Simulation summary

Y3CuAg2Sn3 [P-62m] was studied in vdW-DF3-opt1 (remark: doubtful: it includes the strain energy of another functional's geometry), where its formation energy equals -0.56 eV per atom.